Computed values

At the DFT-r2SCAN level, monoclinic AgGeSiP3 (No. 8) shows a modulus of rigidity of 41.5 GPa, an elastic modulus of 107 GPa, a Poisson ratio (ν) of 0.29, a mass per unit volume of 4.15 g/cm^3, a bulk modulus under hydrostatic loading of 85.9 GPa and an elastic anisotropy index Aᵁ of 1.0. At the r2SCAN with HSE06 band edges level, a missing selenium atom (v_Se) in orthorhombic Na2PtSe2 (No. 36) (Wyckoff position 4a (0, 0.05, 0.26)) (remark: further charges may be stable) shows a ZPL energy for hole capture by the -1 charge state of 1.62 eV, a structural relaxation energy after a defect of charge -1 captures a hole of 0.36 eV, a ⟨ħω⟩ (h⁺ capture, initial q = -1) of 17 meV, a lower limit of the Huang-Rhys parameter for hole capture at q = -1 of 20.9, a classical NMP hole-capture barrier (initial charge state -1) of 1.11 eV and a free-to-bound emission peak (radiative hole capture, initial q = -1) of 1.27 eV.